Calculated properties

Cs3InP2 (Ibam) by r2SCAN+rVV10 -> unit cell volume (24 atoms) 888.5 Å³
InN3Sc2 (C2/m) by PET-MAD-S 1.6 (machine-learned potential) -> unit cell volume (24 atoms) 282.3 Å³, volume per atom 11.76 Å³
S5Sb2Sr2 (Ima2) by r2SCAN+rVV10 -> unit cell volume (36 atoms) 993.6 Å³
Pb2SSe (P4/mmm) by PET-OMAD-S (machine-learned potential) -> unit cell volume 108.5 Å³, number of formula units Z 1